DFT results

With r2SCAN meta-GGA, we obtain for Hf₂NiAl₈ (P4/mmm) an E_f of -0.44 eV per atom. With r2SCAN+rVV10, we obtain for ZrP₂S₇ (Fddd) an E_f of -0.74 eV per atom.